{"formula": "Zr4As3P", "sg": "R-3m", "xc": "r2SCAN meta-GGA", "states at the Fermi level per eV per atom of its element (Zr 4d)": 0.75, "states at the Fermi level per eV per atom of its element (As 4s)": 0.007, "states at the Fermi level per eV per atom of its element (As 4p)": 0.11, "states at the Fermi level per eV per atom of its element (P 3p)": 0.068}
{"formula": "YCu2Zn4", "sg": "I4/mmm", "xc": "r2SCAN meta-GGA", "states at the Fermi level per eV per atom of its element (Y 4d)": 0.64, "states at the Fermi level per eV per atom of its element (Cu 3d)": 0.089, "states at the Fermi level per eV per atom of its element (Zn 3d)": 0.007}